According to r2SCAN, SrTiGeO5 [P21/c] has a molar heat capacity at constant volume at 50 K of 21.6 J/(mol K), a molar heat capacity at constant volume at 100 K of 61.6 J/(mol K), a molar heat capacity at constant volume at 200 K of 119.2 J/(mol K), a molar heat capacity at constant volume at 298 K of 150.4 J/(mol K), a molar heat capacity at constant volume at 600 K of 183.2 J/(mol K) and a molar heat capacity at constant volume at 1000 K of 193.6 J/(mol K).